First-principles data

compound, space group, functional, result
In₃AlN₃As, Cm, r2SCAN meta-GGA, unit cell volume 266.9 Å³; number of atoms in the cell 16
Nb₂AsP, Cm, DFT (PBE), unit cell volume 269.3 Å³; number of formula units Z 4; volume per atom 16.83 Å³
ordered MnGa₀.₈Al₀.₂, P4/mmm, r2SCAN meta-GGA, conventional cell volume 140.7 Å³; number of atoms in the cell 10
BaReSbBi, I4/mmm, PW91, unit cell volume 473.0 Å³; number of formula units Z 4
Ba₈Pd₄Te₃S, C2/m, r2SCAN meta-GGA, cell volume 1228 Å³; number of formula units Z 2
Hf2Ti3O10, C2/m, DFT (PBEsol), conventional cell volume (30 atoms) 293.5 Å³
Ca2RuZn3, R-3m, optPBE-vdW, "cell volume V (hexagonal axes, Z = 3) 345.7 Å³; volume per atom 19.20 Å³"
CaHo₂Te₃, P3̄m1, r2SCAN meta-GGA, cell volume (6 atoms) 177.7 Å³